Simulation summary

Within hybrid DFT (HSE06), cubic La4Si3 (space group I-43d, #220) is found to have a volume of the conventional unit cell (28 atoms) of 813.1 Å³.
Within DFT (r2SCAN), trigonal Am2O6Th (space group P-3m1, #164) is found to have a volume of the conventional unit cell of 122.3 Å³ and a number of atoms in the cell of 9.
Within DFT (PBE), rhombohedral C2Ge3Si3Sn2 (space group R3m, #160) is found to have a volume of the conventional unit cell (hexagonal axes) of 588.2 Å³ and a number of formula units Z of 3.
La4RuAg3 (space group Pmm2) was studied in DFT (r2SCAN), where its volume of the conventional unit cell equals 220.3 Å³ and its number of formula units Z equals 1.
Within DFT (r2SCAN), Co2Ni3Ga4 (space group P-31m) is found to have a volume of the conventional unit cell of 213.3 Å³, a number of atoms in the cell of 18 and a volume per atom of 11.85 Å³.
orthorhombic Al2Au2InP5 (space group C2221, #20) was studied in DFT (PBEsol), where its volume of the conventional unit cell equals 856.6 Å³ and its number of formula units Z equals 4.
trigonal Eu3I2Sn (space group P-3m1, #164) was studied in r2SCAN+rVV10, where its volume of the conventional unit cell equals 210.5 Å³ and its number of atoms in the cell equals 6.
Within DFT (r2SCAN), orthorhombic Ga3Si2Ti (space group Pmma, #51) is found to have a volume of the conventional unit cell (Z = 12) of 1230 Å³.
monoclinic GaInN3Y (space group Cc, #9) was studied in PET-MAD-S 1.6+D3(BJ) (machine-learned potential), where its volume of the conventional unit cell equals 349.1 Å³ and its number of formula units Z equals 4.
Within SevenNet-l3i5 (machine-learned potential), HP3-silicon disulfide is found to have a volume of the conventional unit cell (12 atoms) of 279.7 Å³.
Within hybrid DFT (HSE06), orthorhombic Al3GaInP5 (space group Imm2, #44) is found to have a volume of the conventional unit cell of 428.9 Å³ and a number of atoms in the cell of 20.
Within r2SCAN+rVV10, tetragonal Ba3ClInSe4 (space group I4/mcm, #140) is found to have a volume of the conventional unit cell (Z = 4) of 1101 Å³.